[r2SCAN+D4] Cl3IrTe6 (space group R-3c, rhombohedral): volumetric mass density = 6.00 g/cm3, E_compound − E_competing phases = -19 meV per atom
[DFT (r2SCAN)] dirubidium oxide (space group P-62m, hexagonal): volumetric mass density = 4.41 g/cm3, E_compound − E_competing phases = 39 meV per atom, cohesive energy per atom = 2.47 eV per atom; vs experiment: Rb2O (Fm-3m): cohesive energy = 179.8 kcal/mol; Rb2O (fluorite, Fm-3m): density = 4.05 g/cm³ (X-ray)
[r2SCAN+rVV10] CsK2Sb (space group Fm-3m): volumetric mass density = 3.54 g/cm3, E_compound − E_competing phases = -33 meV per atom, cohesive energy per atom = 1.95 eV per atom
[DFT (r2SCAN)] Ag3O3Tl (space group R3m, rhombohedral): volumetric mass density = 7.88 g/cm3, E_compound − E_competing phases = 112 meV per atom, cohesive energy per atom = 3.01 eV per atom, electronic density of states at the Fermi level N(EF) = 0.15 per eV per atom
[DFT (r2SCAN)] FeMnRh5Zr (space group P4/mmm, tetragonal): volumetric mass density = 10.36 g/cm3, E_compound − E_competing phases = 76 meV per atom, cohesive energy per atom = 5.57 eV per atom, electronic density of states at the Fermi level N(EF) = 0.87 per eV per atom
[r2SCAN+rVV10] Ag2TeBr6 (space group P-31m): volumetric mass density = 5.13 g/cm3, E_compound − E_competing phases = 9 meV per atom, cohesive energy per atom = 2.38 eV per atom
[r2SCAN+rVV10] Ac2NiO6Pd (space group P21/c, monoclinic): volumetric mass density = 9.46 g/cm3, E_compound − E_competing phases = -26 meV per atom, cohesive energy per atom = 5.83 eV per atom
[DFT (r2SCAN)] CuH4Rh (space group P4/mmm, tetragonal): volumetric mass density = 7.16 g/cm3, cohesive energy per atom = 2.99 eV per atom, electronic density of states at the Fermi level N(EF) = 0.083 per eV per atom
[hybrid DFT (HSE06)] LiMgPdSn-type AlCoMnNi: volumetric mass density = 6.86 g/cm3
[DFT (r2SCAN)] Li2Sr (space group Fd-3m, cubic): volumetric mass density = 1.69 g/cm3, E_compound − E_competing phases = 8 meV per atom, cohesive energy per atom = 1.65 eV per atom, electronic density of states at the Fermi level N(EF) = 0.89 per eV per atom
[DFT (r2SCAN)] germanium(IV) sulfide (space group I-42d, tetragonal): volumetric mass density = 3.12 g/cm3, cohesive energy per atom = 3.66 eV per atom; vs experiment: GeS2 (orthorhombic, Fdd2): density = 3.01 g/cm³; GeS2 (phase not stated): cohesive energy = 3.63 eV per atom (heats of formation)
[DFT (r2SCAN)] Cd3Ho4Os (space group Im-3m, cubic): volumetric mass density = 10.61 g/cm3, E_compound − E_competing phases = 94 meV per atom, electronic density of states at the Fermi level N(EF) = 0.51 per eV per atom